Calculations on cubic cesium hexachlororhenate(IV) in Fm-3m, No. 225 with r2SCAN+rVV10 yield a heat of formation of -1.7 eV per atom.

Calculations on orthorhombic NbHfCo4Si4 in Cmmm, No. 65 with GGA-PBEsol yield a heat of formation of -0.7 eV per atom.